First-principles data

1. Fe₂MnGe₃ in Cmmm: HSE03 (remark: other calculations of this phase find no net moment) total magnetic moment 8.49 μB per formula unit
2. TaTi₂Li₅Si₃O₁₅ in Cmme: r2SCAN meta-GGA total magnetic moment 0.00 μB per formula unit
3. Li2Cu5Be6 in R-3m: r2SCAN meta-GGA total magnetic moment 0.00 μB per formula unit
4. SnCoMn in P6₃/mmc: DFT-LDA total magnetic moment 3.2 μB per formula unit
5. ZnNiBaF₆ in P312: WC (remark: another spin order may be lower) total magnetic moment 2.00 μB per formula unit
6. In₈Ag₃Ca₃ in Immm: r2SCAN meta-GGA total magnetic moment 0.00 μB per formula unit
7. Hg₃SO₄ in P1̄: r2SCAN+D4 total magnetic moment 0.00 μB per formula unit
8. V₈SrO₂₀ in P1: r2SCAN+U (remark: the magnetic order is undecided) total magnetic moment 2.00 μB per formula unit
9. Rh₂FeTa in P4/mmm: r2SCAN meta-GGA total magnetic moment 2.71 μB per formula unit
10. monoclinic copper(II) fluoride: optB88-vdW (remark: in its own antiferromagnetic order) total magnetic moment 0.00 μB per formula unit
11. PrTiO3 in R-3c: DFT-LDA (remark: another spin order may be lower) total magnetic moment 2.46 μB per formula unit
12. NiKAs in P4/nmm: r2SCAN+rVV10 total magnetic moment 0.00 μB per formula unit